Simulation summary

formula & space group & functional & phonon-limited resistivity at 300 K along the best direction [μΩ cm] & ratio of the highest to the lowest resistivity by direction & phonon-limited resistivity at 77 K by Ziman's formula in r2SCAN [μΩ cm] & rise of the phonon-limited resistivity with temperature at 300 K in r2SCAN [% per K] & Drude lifetime of the electrons at 300 K in r2SCAN [fs] & plasma energy in r2SCAN [eV] \\
\hline
LaNi & Cmcm & r2SCAN & 31.48 & 2.63 & 9.62 & 0.34 & 5.5 & 4.52 \\